Calculated properties

When SrGeO3 [No. 14] is calculated with r2SCAN, the unit cell volume (20 atoms) is 314.6 Å³ and the volume per atom is 15.73 Å³.
We ran Stillinger-Weber (force field) on Cd2Hg2ZnS5 [No. 8] and found that its volume of the conventional unit cell (20 atoms) is 477.1 Å³.
When Mg2In2S5 [No. 164] is calculated with rev-vdW-DF2, the volume of the conventional unit cell (Z = 1) is 202.5 Å³ and the volume per atom is 22.50 Å³.
When Sb4S2SeTe3 [No. 44] is calculated with MACE-MPA-0 (machine-learned potential), the cell volume is 577.5 Å³ and the number of formula units Z is 2.
We ran HSE06 on Os3Pd4 [C2/m] and found that its unit cell volume is 200.2 Å³ and its number of formula units Z is 2.
When MnF2 [No. 87] is calculated with r²SCAN+U, the conventional cell volume is 398.4 Å³ and the number of atoms in the cell is 24.
We ran r2SCAN on MgSn2As2 [No. 166] and found that its unit-cell volume (hexagonal axes) is 362.1 Å³ and its number of formula units Z is 3.
We ran vdW-DF-cx on BZrN2Cl [No. 119] and found that its cell volume V (Z = 2) is 136.7 Å³ and its volume per atom is 13.67 Å³.
When HfSi2C3 [No. 156] is calculated with PBEsol, the conventional cell volume is 144.7 Å³ and the number of atoms in the cell is 12.
When InGa5N5Sb [No. 156] is calculated with PBEsol, the unit cell volume (Z = 1) is 174.5 Å³.
We ran r2SCAN on Cd2SeS [No. 156] and found that its unit cell volume (4 atoms) is 108.4 Å³.
We ran MS2 on Sr(OH)2 [Pnma] and found that its volume of the conventional unit cell (Z = 4) is 233.8 Å³.